At the DFT-LDA level, BaCuSeF (P4/nmm) shows a volume of the conventional unit cell (Z = 2) of 152.3 Å³. According to r2SCAN meta-GGA, D022 VPt3 (I4/mmm) has a volume of the conventional unit cell (8 atoms) of 117.8 Å³. At the DFT (PBEsol) level, infinite-layer SrCuO2 (P4/mmm) shows a volume of the conventional unit cell (Z = 1) of 52.05 Å³. According to r2SCAN+U, ZnCoSnO4 (Imma, no. 74) has a unit-cell volume of 324.2 Å³ and a number of formula units Z of 4. According to EAM (force field), AlW2Ti (Imm2, no. 44) (remark: doubtful: it relaxed to a cell whose proportions differ from the given one's by over 8%) has a unit cell volume (Z = 2) of 134.3 Å³. At the r2SCAN meta-GGA level, KCoSe2 (R3m, no. 160) shows a volume of the conventional unit cell (hexagonal axes) of 255.1 Å³, a number of formula units Z of 3 and a volume per atom of 21.26 Å³. According to r2SCAN+D3(BJ), C6H9AlF3NO (P21/c, no. 14) (remark: doubtful: two programs disagree under rVV10) has a conventional cell volume of 808.8 Å³, a number of formula units Z of 4 and a volume per atom of 9.629 Å³. According to r2SCAN meta-GGA, KPt2Cu2Sb2 (R-3m, no. 166) has a cell volume (hexagonal axes, 21 atoms) of 454.2 Å³. At the r2SCAN meta-GGA level, Rb3AgI2 (Immm, no. 71) shows a unit cell volume (Z = 2) of 599.2 Å³ and a volume per atom of 49.94 Å³. At the PET-OMAD-S (machine-learned potential) level, In2B3N5 (Imm2, no. 44) shows a cell volume V (Z = 2) of 177.9 Å³. According to r2SCAN meta-GGA, Sr5Mo2N7 (P-1, no. 2) has a conventional cell volume (28 atoms) of 499.5 Å³ and a volume per atom of 17.84 Å³. According to HSE03, Zr8Co2NiPd (P422) has a unit-cell volume (Z = 1) of 223.8 Å³ and a volume per atom of 18.65 Å³. According to DFT (PBEsol), Li4MgPd4Cu (Cmmm, no. 65) has a unit cell volume (Z = 2) of 275.6 Å³. According to r2SCAN meta-GGA, CaBiAlO4 (Cmcm, no. 63) has a unit cell volume (28 atoms) of 396.8 Å³. According to DFT (PBEsol), NiPdSi2 (P21/m, no. 11) has a volume of the conventional unit cell of 105.8 Å³ and a number of formula units Z of 2. According to r2SCAN+rVV10, Ta2CuPdAl2 (C2/m, no. 12) has a unit cell volume (Z = 2) of 177.5 Å³. At the r2SCAN meta-GGA level, Cs2NaFeCl6 double perovskite (Fm-3m, no. 225) shows a conventional cell volume (Z = 4) of 1113 Å³. At the SevenNet-l3i5 (machine-learned potential) level, RhCu5 (P4/mmm, no. 123) shows a cell volume V of 74.27 Å³, a number of atoms in the cell of 6 and a volume per atom of 12.38 Å³. At the PET-OMAD-S (machine-learned potential) level, GaBSb2 (R3m) shows a unit-cell volume (hexagonal axes) of 273.3 Å³, a number of atoms in the cell of 12 and a volume per atom of 22.77 Å³. According to r2SCAN meta-GGA, SrAlSi (P-6m2, no. 187) has a cell volume V (Z = 1) of 74.76 Å³. According to PET-OMat-S+D3(BJ) (machine-learned potential), MoSSe (P63mc) has a cell volume of 111.0 Å³ and a number of formula units Z of 2. At the r2SCAN meta-GGA level, Zr3SnO7 (P21/m) shows a conventional cell volume of 322.7 Å³ and a number of formula units Z of 2. According to r2SCAN meta-GGA, ScZn11Al (C2/m, no. 12) has a volume of the conventional unit cell of 386.9 Å³ and a number of formula units Z of 2. At the r2SCAN+rVV10 level, Hf2RuCu (Fm-3m, no. 225) shows a volume of the conventional unit cell (16 atoms) of 267.4 Å³ and a volume per atom of 16.71 Å³.